Calculated properties

Fr3Lu(PO4)2 in P-3m1, Zr on Lu's site, in the growth that favours it most; r2SCAN with HSE06 band edges; formation energy at the VBM for charge state +1 -3.21 eV; formation energy at the VBM for charge state 0 1.67 eV; formation energy at the VBM for charge state -1 7.79 eV
L-FMg2N, O on the N site, at the chemical potential limit most favorable to the defect; r2SCAN with HSE06 band edges; formation energy at the VBM for charge state +1 -1.70 eV; formation energy at the VBM for charge state 0 1.86 eV; formation energy at the VBM for charge state -1 6.20 eV
ordered Cd0.5Zn0.5Se in Pmn21, No. 31, Cd self-interstitial, at the chemical potential limit most favorable to the defect; r2SCAN+rVV10 with HSE06 band edges (remark: further charges may be stable); formation energy at the VBM for charge state +2 -0.56 eV; formation energy at the VBM for charge state +1 0.78 eV; formation energy at the VBM for charge state 0 2.37 eV
BaBiFMg in P4/nmm, No. 129, Co on the Mg site, at the chemical potential limit most favorable to the defect; r2SCAN+rVV10 with HSE06 band edges; formation energy at the VBM for charge state +3 2.38 eV; formation energy at the VBM for charge state +2 1.63 eV; formation energy at the VBM for charge state 0 1.39 eV; formation energy at the VBM for charge state -1 2.03 eV; formation energy at the VBM for charge state -2 4.12 eV
GaAl3P4 in P-43m, Mg on Al's site, in the growth that favours it most; r2SCAN with HSE06 band edges (remark: further charges may be stable); formation energy at the VBM for charge state +1 2.50 eV; formation energy at the VBM for charge state -1 1.86 eV
Zn2VN3 in Cmc21, interstitial H, in the growth that favours it most; r2SCAN with HSE06 band edges; formation energy at the VBM for charge state +1 -0.49 eV; formation energy at the VBM for charge state 0 1.82 eV; formation energy at the VBM for charge state -1 4.66 eV
barium tungstate-II, Cl on the O site, 4e site at (0.14, 0.75, 0.71), most favorable growth conditions for the defect; r2SCAN with HSE06 band edges (remark: further charges may be stable); formation energy at the VBM for charge state 0 1.83 eV
half-Heusler PtSbSc, Pt vacancy, at the chemical potential limit most favorable to the defect; r2SCAN with HSE06 band edges (remark: further charges may be stable); formation energy at the VBM for charge state 0 0.76 eV; formation energy at the VBM for charge state -1 1.44 eV
strontium orthogermanate (Sr2GeO4) in Fddd, No. 70, C on the O site, at the chemical potential limit most favorable to the defect; r2SCAN with HSE06 band edges (remark: further charges may be stable); formation energy at the VBM for charge state +4 -3.86 eV; formation energy at the VBM for charge state +3 -2.60 eV; formation energy at the VBM for charge state +1 1.63 eV; formation energy at the VBM for charge state 0 4.62 eV; formation energy at the VBM for charge state -1 8.32 eV
BCaGaO4 in Ccc2, No. 37, Si on the B site, at the chemical potential limit most favorable to the defect; r2SCAN with HSE06 band edges; formation energy at the VBM for charge state +1 -2.27 eV; formation energy at the VBM for charge state 0 2.45 eV; formation energy at the VBM for charge state -1 7.44 eV
Sr2MgTeO6 in C2/m, Sr on Mg's site, in the growth that favours it most; r2SCAN with HSE06 band edges; formation energy at the VBM for charge state 0 2.14 eV; formation energy at the VBM for charge state -2 11.53 eV
orthorhombic scandium molybdate, H at an interstitial site, at the chemical potential limit most favorable to the defect; r2SCAN with HSE06 band edges; formation energy at the VBM for charge state +1 -2.50 eV; formation energy at the VBM for charge state 0 1.66 eV; formation energy at the VBM for charge state -1 6.50 eV
O12Y4Zr3 in P-1, No. 2, Zr vacancy, Wyckoff 2i, x = 0.15, y = 0.6, z = 0.33, growth conditions giving the defect its lowest formation energy; r2SCAN with HSE06 band edges; formation energy at the VBM for charge state +4 1.95 eV; formation energy at the VBM for charge state +3 2.55 eV; formation energy at the VBM for charge state +1 4.53 eV; formation energy at the VBM for charge state 0 6.06 eV; formation energy at the VBM for charge state -1 8.05 eV; formation energy at the VBM for charge state -3 12.14 eV
BiO7Y3 in P-1, No. 2, Bi antisite on the Y site, 2i site at (0.46, 0.99, 0.25), in equilibrium with the host's decomposition products; r2SCAN with HSE06 band edges (remark: further charges may be stable); formation energy at the VBM for charge state +2 -2.69 eV; formation energy at the VBM for charge state +1 -1.04 eV; formation energy at the VBM for charge state 0 0.72 eV
ordered AgIn0.5Al0.5Se2 in I-4, No. 82, Cr on the In site, at the chemical potential limit most favorable to the defect; r2SCAN+rVV10 with HSE06 band edges; formation energy at the VBM for charge state +1 0.82 eV; formation energy at the VBM for charge state 0 1.31 eV; formation energy at the VBM for charge state -1 2.60 eV; formation energy at the VBM for charge state -2 4.99 eV
GaSe2 in P1, As on Se's site, site 1a at 0.5 0.89 0.24, in the growth that favours it most; r2SCAN+rVV10 with HSE06 band edges; formation energy at the VBM for charge state 0 1.45 eV; formation energy at the VBM for charge state -1 1.60 eV
BABF (BaAl(BO3)F2) in P-62c, No. 190, Si on the Al site, at the chemical potential limit most favorable to the defect; r2SCAN with HSE06 band edges (remark: further charges may be stable); formation energy at the VBM for charge state +1 -3.90 eV; formation energy at the VBM for charge state 0 3.50 eV; formation energy at the VBM for charge state -1 8.98 eV
ordered HgGeAs0.5P1.5 in C2, No. 5, Ge antisite on the Hg site, at the chemical potential limit most favorable to the defect; r2SCAN with HSE06 band edges; formation energy at the VBM for charge state +2 0.07 eV; formation energy at the VBM for charge state +1 0.55 eV; formation energy at the VBM for charge state 0 1.04 eV
AgZnGaS3 in Cm, Li on Zn's site, in the growth that favours it most; r2SCAN with HSE06 band edges (remark: further charges may be stable); formation energy at the VBM for charge state -1 0.85 eV
As4BeSi2Zn in I-4, No. 82, P on the Si site, 2d (0, 0.5, 0.75), growth limit minimizing the defect's ΔH_f; r2SCAN with HSE06 band edges; formation energy at the VBM for charge state +1 0.21 eV; formation energy at the VBM for charge state 0 1.56 eV; formation energy at the VBM for charge state -1 3.25 eV
SnTe3O8 in Ia-3, Er on Te's site, in the growth that favours it most; r2SCAN with HSE06 band edges (remark: further charges may be stable); formation energy at the VBM for charge state +3 -1.35 eV; formation energy at the VBM for charge state +2 0.05 eV; formation energy at the VBM for charge state +1 1.59 eV; formation energy at the VBM for charge state 0 2.65 eV; formation energy at the VBM for charge state -1 4.12 eV
wurtzite boron phosphide in P63mc, No. 186, Al on the B site, at the chemical potential limit most favorable to the defect; r2SCAN with HSE06 band edges; formation energy at the VBM for charge state 0 2.69 eV
Rh2O3(II)-type indium sesquioxide, S on the O site, 8d site (0.15, 0.39, 0.4), growth conditions most favorable to the defect; r2SCAN with HSE06 band edges (remark: further charges may be stable); formation energy at the VBM for charge state +4 -3.83 eV; formation energy at the VBM for charge state 0 1.60 eV
Ba2O8Sn3 in C2/m, No. 12, Al on the Sn site, Wyck. 2a, frac. coords. 0 0 0, most defect-favoring growth limit; r2SCAN with HSE06 band edges; formation energy at the VBM for charge state -1 3.39 eV
Ba6S2SeTe3 in C2/m, No. 12, La on the Ba site, Wyckoff 4i, x = 0.24, y = 0, z = 0.73, growth conditions giving the defect its lowest formation energy; r2SCAN+rVV10 with HSE06 band edges; formation energy at the VBM for charge state +1 -1.70 eV; formation energy at the VBM for charge state 0 0.61 eV
tetragonal chalcocite (cuprous sulfide), F on the S site, at the chemical potential limit most favorable to the defect; r2SCAN with HSE06 band edges (remark: further charges may be stable); formation energy at the VBM for charge state +1 0.74 eV; formation energy at the VBM for charge state 0 1.94 eV; formation energy at the VBM for charge state -1 3.04 eV
Mg2B2O5 in P-1, Be on B's site, site 2i at 0.16 0.12 0.83, in the growth that favours it most; r2SCAN with HSE06 band edges (remark: further charges may be stable); formation energy at the VBM for charge state +1 2.10 eV; formation energy at the VBM for charge state 0 1.66 eV; formation energy at the VBM for charge state -1 3.90 eV
Na2B12I12 in P-1, I vacancy, site 2i at 0.33 0.49 0.24, in equilibrium with the phases into which the crystal would decompose; r2SCAN+rVV10 with HSE06 band edges; formation energy at the VBM for charge state +1 1.46 eV; formation energy at the VBM for charge state 0 1.80 eV; formation energy at the VBM for charge state -1 4.49 eV
tetragonal scheelite bismuth orthovanadate, Bi vacancy, at the chemical potential limit most favorable to the defect; r2SCAN with HSE06 band edges (remark: further charges may be stable); formation energy at the VBM for charge state +1 4.63 eV; formation energy at the VBM for charge state -1 5.69 eV; formation energy at the VBM for charge state -3 6.71 eV
ordered ZnSe0.5S0.5 in P-4m2, No. 115, Se antisite on the S site, at the chemical potential limit most favorable to the defect; r2SCAN with HSE06 band edges; formation energy at the VBM for charge state 0 0.02 eV
InS6Sc3 in R3, No. 146, Mg on the In site, at the chemical potential limit most favorable to the defect; r2SCAN with HSE06 band edges; formation energy at the VBM for charge state +1 0.70 eV; formation energy at the VBM for charge state -1 1.44 eV
Ag2MgS4Si in I-4, No. 82, P on the Si site, at the chemical potential limit most favorable to the defect; r2SCAN with HSE06 band edges; formation energy at the VBM for charge state +1 -0.40 eV; formation energy at the VBM for charge state 0 1.78 eV; formation energy at the VBM for charge state -1 3.99 eV